DFT (PBEsol) predicts that LaIr₃GeSi [P6₃/mmc] has a unit cell volume (Z = 2) of 204.0 Å³.
r2SCAN meta-GGA gives Rb₂Te₃O₇ [P1̄] a unit cell volume of 466.3 Å³ and a number of atoms in the cell of 24.
r2SCAN meta-GGA predicts that YNb₃C₃ [P1] has a volume of the conventional unit cell of 292.5 Å³ and a number of formula units Z of 3.
PBE+D3 gives trigonal Se a unit cell volume (3 atoms) of 77.60 Å³.